Calculated properties

When MnSc₂NpO₈ (space group Cmmm, no. 65) is calculated with r2SCAN, the Mn spin moment magnitude (with SOC) is 2.48 Bohr magnetons and the Np spin moment magnitude (with SOC) is 0.96 Bohr magnetons. When MnIr₃ (space group Pmmn, no. 59) is calculated with r2SCAN, the Mn spin moment magnitude (with SOC) is 3.39 Bohr magnetons. When sodium dineptunate (space group P2₁/c, no. 14) is calculated with r2SCAN, the Np spin moment magnitude (with SOC) is 0.78 Bohr magnetons. When Na4CoPoO6 (space group P2/c) is calculated with r2SCAN+U, the Co spin moment magnitude (with SOC) is 2.62 Bohr magnetons and the total ms (with SOC) is 3.00 μB per formula unit. We ran r2SCAN on Ac₂MnN₄ (space group P2₁/m, no. 11) and found that its Mn spin moment magnitude (with SOC) is 0.81 Bohr magnetons and its total ms (with SOC) is 1.00 μB per formula unit. When Nb₁₂VSn₃ (space group Pmmm, no. 47) is calculated with r2SCAN, the V spin moment magnitude (with SOC) is 0.87 Bohr magnetons and the total ms (with SOC) is 0.09 μB per formula unit. We ran r2SCAN on Ra3TcO6 (space group C2/m) and found that its Tc spin moment magnitude (with SOC) is 0.51 Bohr magnetons. When VW₂MoCr (space group P2₁/m, no. 11) is calculated with r2SCAN, the V spin moment magnitude (with SOC) is 0.30 Bohr magnetons and the Cr spin moment magnitude (with SOC) is 0.52 Bohr magnetons. We ran r2SCAN+rVV10 on KTlPaI6 (space group P-31c) and found that its Pa spin moment magnitude (with SOC) is 0.96 Bohr magnetons. When RbTlTcCl6 (space group P-31c) is calculated with r2SCAN+rVV10, the Tc spin moment magnitude (with SOC) is 2.04 Bohr magnetons. We ran r2SCAN+rVV10 on Np₂ZrS₆ (space group C2/m, no. 12) and found that its Np spin moment magnitude (with SOC) is 2.76 Bohr magnetons. We ran r2SCAN on Li₂Ag₃OsO₆ (space group C2/m, no. 12) and found that its Os spin moment magnitude (with SOC) is 0.31 Bohr magnetons.